Task: estimate the r2SCAN meta-GGA result for AlPtCe in Pnma.
Answer: V$_{zz}$(Al) -1.11 ×10²¹ V/m², Al NQCC (absolute value) 3.94 MHz and max. NQR freq. (Al) 1.18 MHz

Task: estimate the r2SCAN meta-GGA result for Sn$_{2}$Rh$_{2}$Ba$_{2}$N in C2/m.
Answer: V$_{zz}$(Sn) 11.0 ×10²¹ V/m², asymmetry parameter η of the Sn EFG tensor 0.93, V$_{zz}$(N) -1.03 ×10²¹ V/m², asymmetry parameter η of the N EFG tensor 0.84, N NQCC (absolute value) 0.510 MHz and max. NQR freq. (N) 0.490 MHz